DFT results

hexagonal CoO2Zn in No. 187 was studied in DFT-r2SCAN (remark: another spin order may be lower), where its total spin moment equals 3.0 μB per formula unit. Within r2SCAN+rVV10, Bi3NbO5Cl4 in P21/m is found to have a magnetic moment of 0.00 μB per formula unit.